rev-vdW-DF2 gives V2Pt3S5Se5 in P3m1 a cell volume (Z = 1) of 293.1 Å³. LDA gives YRhPdIn in F-43m a cell volume of 282.3 Å³, a number of atoms in the cell of 16 and a volume per atom of 17.64 Å³. r²SCAN+U predicts that KNiO2 in C2/m has a cell volume (16 atoms) of 274.6 Å³. PBEsol predicts that Ta3W2Ni in Cmmm has a cell volume of 190.1 Å³ and a number of atoms in the cell of 12. PBE predicts that WTiCAl in R3m has a cell volume (hexagonal axes, 12 atoms) of 164.9 Å³. HSE06 gives VMo5Ge2 in P-4m2 a cell volume of 115.8 Å³, a number of formula units Z of 1 and a volume per atom of 14.48 Å³. PET-OMat-S+D3(BJ) (machine-learned potential) gives NaPSe3 in P-1 a cell volume of 246.2 Å³, a number of atoms in the cell of 10 and a volume per atom of 24.62 Å³. r2SCAN predicts that zircon-type ytterbium arsenate has a cell volume of 300.6 Å³ and a number of formula units Z of 4. PET-OMAD-S (machine-learned potential) gives rocksalt cadmium telluride a cell volume of 215.3 Å³, a number of formula units Z of 4 and a volume per atom of 26.92 Å³. HSE06 gives MgLa2 in P4/mmm a cell volume of 204.5 Å³ and a number of atoms in the cell of 6. PET-MAD-S 1.6 (machine-learned potential) gives BaNb5O8 in P4/m a cell volume of 181.6 Å³ and a number of atoms in the cell of 14. LDA predicts that CaMg2Cu2 in P-1 has a cell volume of 101.9 Å³ and a number of atoms in the cell of 5.